{"formula": "Gd-Mg compound GdMg3", "sg": "Fm-3m", "xc": "DFT-r2SCAN", "bare Drude plasma energy [eV]": 3.02, "lowest plasmon energy ħω_pl [eV]": 11.25, "plasmonic figure of merit −ε′/ε″ at 633 nm": 0.17, "opaque-surface solar absorptance α_sol [%]": 41, "VLT (10 nm film) [%]": 24, "⟨ε2^inter⟩ (800–2500 nm)": 34}
{"formula": "La-Rh-Zn-Ga compound La2RhZn4Ga3", "sg": "P-4m2", "xc": "DFT-r2SCAN", "bare Drude plasma energy [eV]": 4.03, "minimum unscreened plasma energy over polarizations [eV]": 3.56, "lowest plasmon energy ħω_pl [eV]": 13.17, "plasmonic figure of merit −ε′/ε″ at 633 nm": 0.31, "opaque-surface solar absorptance α_sol [%]": 39, "VLT (10 nm film) [%]": 24}
{"formula": "Ca-Pt-Ag compound CaPtAg", "sg": "Cmcm", "xc": "DFT-r2SCAN", "bare Drude plasma energy [eV]": 5.42, "minimum unscreened plasma energy over polarizations [eV]": 3.96, "lowest plasmon energy ħω_pl [eV]": 8.02, "plasmonic figure of merit −ε′/ε″ at 633 nm": 0.28, "opaque-surface solar absorptance α_sol [%]": 41, "VLT (10 nm film) [%]": 39}
{"formula": "Sr-La-Au-Zn compound SrLaAuZn", "sg": "P4mm", "xc": "DFT-r2SCAN", "bare Drude plasma energy [eV]": 3.66, "minimum unscreened plasma energy over polarizations [eV]": 2.42, "lowest plasmon energy ħω_pl [eV]": 11.29, "plasmonic figure of merit −ε′/ε″ at 633 nm": 0.68, "opaque-surface solar absorptance α_sol [%]": 36, "VLT (10 nm film) [%]": 37}